## K3VO(CO3)(O2)2 (Cm), at 300 K
r2SCAN results
κL along a: 0.77 W m⁻¹ K⁻¹
κ_lat (b axis): 0.95 W m⁻¹ K⁻¹
lattice part of the thermal conductivity along c: 0.97 W m⁻¹ K⁻¹

## KLiCoO3 (Cmcm)
r²SCAN+U results
m*_DOS (electrons): 3.6 m₀
Nc at 300 K: 1.7e+20 cm⁻³
ΔE to next CB (same spin): 1.21 eV
effective hole mass: 7.4 m₀
hole DOS effective mass: 13 m₀
effective density of states in the valence band at 300 K: 1.2e+21 cm⁻³

## Ba2LaAs2I (P-3m1)
HSE06 results
frequency of the highest optical mode at Γ calculated with the HSE06 hybrid functional, neglecting LO–TO splitting: 170 1/cm
maximum IR mode intensity calculated with HSE06: 1233 km/mol per formula unit
volume-normalized sum of all IR mode intensities calculated with HSE06: 7.49 km/mol per Å³
HSE06-calculated ratio of the strongest infrared line's strength to the summed strength of all lines: 74 %
wavenumber of the most intense infrared band calculated with HSE06: 118 1/cm

## Al3GaIrSr (#51)
r2SCAN results
incompressibility: 71 GPa